First-principles data

Formula, Symmetry, System, Functional, Surface ionization energy [eV]
BaSrMgSbP, Cmc21, "(100) surface, ending in BaSrMgSbP over BaSrMgSbP, from the bulk band edges", HSE06, 3.50
(100) SrCu2SiS4 surface, No. 121, 9.2 Å slab, HSE06, 5.71